When NbS$_{2}$ICl in Cm is calculated with r2SCAN+rVV10, the volume per atom is 24.3 Å^3/atom.